Calculated properties

BaAg2Sb2 in P4/nmm by r2SCAN+rVV10 => states at the Fermi level per eV per atom of its element (Ba 5d) 0.22, states at the Fermi level per eV per atom of its element (Ag 4d) 0.094, states at the Fermi level per eV per atom of its element (Sb 5s) 0.029, states at the Fermi level per eV per atom of its element (Sb 5p) 0.54
Sc3Zr2 in C2/c by r2SCAN => states at the Fermi level per eV per atom of its element (Sc 3d) 1.19, states at the Fermi level per eV per atom of its element (Zr 4d) 1.22